First-principles data

Cs2Ni5Mn2Al2O14 (space group P-1), (001) surface by r2SCAN+U+rVV10 → E_vac − E_VBM 2.98 eV
cubic Sc3MoN4(100) surface (space group #217) by r2SCAN+rVV10 → E_vac − E_VBM 2.93 eV
tetragonal Ag2PdF6(110) surface (space group #136), outermost layer F, subsurface 2 F, from the bulk band edges by r²SCAN → E_vac − E_VBM 7.52 eV
monoclinic AgCuCdSiSe4(010) surface (space group #7) by r²SCAN → E_vac − E_VBM 5.22 eV